a MgAu/SiGe (110) Schottky contact was studied in r2SCAN with HSE06 band edges (remark: this method failed its lab check), where its n-type Schottky barrier equals 0.84 eV and its p-type Schottky barrier equals 0.20 eV.